r2SCAN+U run on MnBeCl4 (I-4) finished: cell volume V = 299.9 Å³, number of atoms in the cell = 12, volume per atom = 24.99 Å³
MACE-MPA-0 (machine-learned potential) run on SnCd3S2Se2 (P3m1) finished: unit cell volume (Z = 1) = 238.2 Å³, volume per atom = 29.77 Å³
r2SCAN meta-GGA run on tetragonal strontium titanium oxide finished: unit cell volume = 238.3 Å³, number of atoms in the cell = 20
revPBE run on spinel Cr2ZnSe4 finished: cell volume V (56 atoms) = 1219 Å³, volume per atom = 21.77 Å³
r2SCAN+D3(BJ) run on caesium tellurate (I4/mmm) finished: volume of the unit cell (Z = 2) = 250.3 Å³
PET-MAD-S 1.6+D3(BJ) (machine-learned potential) run on HgGeSe2 (Pmn21) (remark: doubtful: it relaxed to a cell whose proportions differ from the given one's by over 8%) finished: volume of the conventional unit cell = 197.7 Å³, number of atoms in the cell = 8
r2SCAN+U run on MnHgTeO6 (P312) finished: conventional cell volume = 111.0 Å³, number of atoms in the cell = 9
r2SCAN meta-GGA run on Sc12Sb4N11 (P-3m1) finished: cell volume = 389.9 Å³, number of formula units Z = 1, volume per atom = 14.44 Å³
r2SCAN+D3(BJ) run on AlB3N3P (Imm2) finished: unit cell volume (16 atoms) = 237.1 Å³, volume per atom = 14.82 Å³
DFT (PBE) run on double perovskite MoFeCa2O6 finished: cell volume (Z = 2) = 234.6 Å³, volume per atom = 11.73 Å³
r2SCAN+rVV10 run on SmTlTe2 (R-3m) finished: volume of the unit cell (hexagonal axes) = 423.5 Å³, number of atoms in the cell = 12
HSE06 hybrid DFT run on Al2BiLaO6 (R3) finished: unit cell volume (hexagonal axes, 30 atoms) = 326.7 Å³
GFN1-xTB (tight binding) run on SnSiGe2 (P-4m2) finished: unit cell volume (4 atoms) = 101.0 Å³
DFT (PBEsol) run on dipalladium silicide (Pnnm) finished: volume of the conventional unit cell = 86.90 Å³, number of formula units Z = 2
r2SCAN meta-GGA run on Ti2PdBa4O10 (Cmce) finished: cell volume = 1014 Å³, number of atoms in the cell = 68, volume per atom = 14.91 Å³
r2SCAN meta-GGA run on Sm2Zn(SO4)2(TeO3)2 (P-1) finished: cell volume (Z = 1) = 296.1 Å³
Stillinger-Weber (force field) run on Zn2Cd3STe4 (P1) finished: volume of the conventional unit cell = 296.9 Å³, number of formula units Z = 1, volume per atom = 29.69 Å³
optB86b-vdW run on InNaTe2 (I4/mcm) finished: unit cell volume (Z = 4) = 492.2 Å³
WC run on calcium dichloride (P42/mnm) finished: unit-cell volume = 166.9 Å³, number of atoms in the cell = 6, volume per atom = 27.81 Å³
DFT (PBE) run on Hf5CP4 (R-3m) finished: unit cell volume (hexagonal axes) = 502.2 Å³, number of atoms in the cell = 30
MACE-MPA-0 (machine-learned potential) run on Al2Nb (P6422) finished: volume of the unit cell = 153.0 Å³, number of atoms in the cell = 9
DFT (PBEsol) run on InAg2MgBa (I-4m2) finished: volume of the unit cell (Z = 2) = 256.3 Å³
DFT (PBEsol) run on HgCdBeTe3 (P3m1) finished: conventional cell volume (Z = 1) = 180.7 Å³
MACE-MPA-0 (machine-learned potential) run on CdKSbCl6 (P312) finished: unit cell volume = 297.2 Å³, number of atoms in the cell = 9